- SrCa2AlO4F in I4/mcm: r2SCAN cell volume V (Z = 4) 453.2 Å³, volume per atom 12.59 Å³
- K4W2OCl10 in I4/mmm: r²SCAN+U+rVV10 volume of the unit cell 873.8 Å³, number of atoms in the cell 34
- CuAu-I ordered In0.5Ga0.5As in P-4m2: PET-OMAD-S (machine-learned potential) conventional cell volume (4 atoms) 101.7 Å³
- Ca2La2O5 in C2/m: r2SCAN unit cell volume 866.7 Å³, number of formula units Z 6
- FeAg in P4/mmm: EAM (force field) cell volume 29.95 Å³, number of formula units Z 1
- HfRh in Pm-3m: PET-OMat (a learned potential that was trained on PBE), at its own relaxed structure and not DFT's conventional cell volume 34.90 Å³, number of formula units Z 1, volume per atom 17.45 Å³
- InAlS3 in C2/m: rVV10 unit cell volume 474.9 Å³, number of formula units Z 4, volume per atom 23.75 Å³
- IrNiSn4 in P4/mmm: r2SCAN volume of the unit cell (6 atoms) 124.4 Å³
- Mg3HgO4 in P-6m2: LDA unit-cell volume 100.2 Å³, number of atoms in the cell 8, volume per atom 12.52 Å³
- Sn4CdSTe4 in R3m: PBEsol unit cell volume (hexagonal axes, Z = 3) 857.3 Å³, volume per atom 28.58 Å³
- double perovskite Sr2InTaO6: HSE06 cell volume 267.6 Å³, number of atoms in the cell 20, volume per atom 13.38 Å³
- GeTaS4 in P2/m: r²SCAN+rVV10 cell volume (72 atoms) 1531 Å³
- Ba2Pd3Sb4 in I4/mmm: r2SCAN unit cell volume (36 atoms) 970.6 Å³, volume per atom 26.96 Å³
- TlFeO2 in R32: r²SCAN+U unit cell volume (hexagonal axes, 24 atoms) 387.4 Å³
- cristobalite-type BAsO4 in I-4: HSE06 volume of the conventional unit cell 139.6 Å³, number of formula units Z 2
- LiSbSCl2 in Cmcm: r²SCAN+rVV10 unit-cell volume (20 atoms) 435.0 Å³